Calculations on Li₆Mg₇HfP₈ (space group F4̄3m) with r2SCANh yield a formation energy per atom of -0.88 eV per atom.
Calculations on Ba₃CaSe₄ (space group P4/mmm) with DFT (LDA) yield a theoretical Eg^dir of 1.600 eV.
With r2SCAN+U, we obtain for CsFeBP3O11 (space group Pnma) a G of 46.8 GPa, a modulus of elasticity of 120 GPa, a ν of 0.28, a density of 3.32 g/cm^3, a bulk modulus of 89.3 GPa and a universal anisotropy index A^U of 0.33. Experimentally, CsFeBP3O11 (phase not stated) has a density of 3.434 g/cm³ (orthorhombic, calculated from X-ray cell).
With r2SCAN+rVV10 with HSE06 band edges, we obtain for a hafnium monovacancy in Tl₂HfSe₃ (space group P2₁/m) (remark: further charges may be stable) an E(0/4-) - E_VBM of 0.12 eV and an E_CBM - E(0/4-) of 0.91 eV.